Computed values

ZnMg$_{2}$O$_{3}$ in P4/nmm (uniaxial strain ∥ [100]: +3%) was studied in PET-OMat-S (machine-learned potential), where its ΔE vs. the undeformed cell equals 6.257 meV per atom and its uniaxial stress (tension positive) equals 6.708 GPa.

CdAg$_{2}$GeSe$_{3}$Te in Cm (under biaxial strain of -0.8% in the (010) plane) was studied in DFT-LDA, where its ΔE vs. the undeformed cell equals 0.859 meV per atom and its ⟨σ$_{∥}$⟩ (tension positive) equals -0.631 GPa.